Calculated properties

formula  symmetry  theory  result
CaIrCoSi₂  I4̄m2  GGA-PBEsol  unit-cell volume (Z = 2) 155.5 Å³
YRhO3  Pnma  r²SCAN  cell volume V 228.0 Å³; number of atoms in the cell 20
AgAl  Fd3̄m  DFT-LDA  unit-cell volume (16 atoms) 260.1 Å³; volume per atom 16.26 Å³
LiZn₂V₃O₈  C2/c  r2SCAN+U  unit cell volume 572.3 Å³; number of atoms in the cell 56
Li₂Ce₂As₂O  I4/mmm  r²SCAN  cell volume 278.2 Å³; number of formula units Z 2
Li₂Sn₂Te₃  P3̄m1  r²SCAN  conventional cell volume 202.8 Å³; number of atoms in the cell 7
In₂GaI₅  Cm  r2SCAN+rVV10  unit cell volume (Z = 2) 711.8 Å³
Cu₄Si  I4̄2m  PET-OMat-S (machine-learned potential)  unit cell volume (10 atoms) 134.7 Å³